ordered SnTe0.25S0.75 (Pm), evaluated at temperature T = 300 K by r2SCAN+rVV10 => median speed (heat carriers along the worst direction) 1.3 km/s, median lifetime (heat carriers along the worst direction) 17 ps